First-principles data

compound & space group & case & theory & softest optical mode frequency at q = 0 (negative if unstable) [1/cm] \\
\hline
AsB2N & No. 115 & -3% uniaxial strain parallel to [110] & DFT (PBEsol) & 303.6 \\
HfN3TiZr & No. 107 & - & PET-OMat-S (machine-learned potential) & 136.9 \\